crystal & space group & theory & electronic heat capacity coefficient γ [mJ/(mol K²)] \\
\hline
Mo3VS2Se6 & Pm & PBEsol+DMFT & 10.15 \\
CrNi3S4 & P-43m & PBEsol+DMFT & 40.120 \\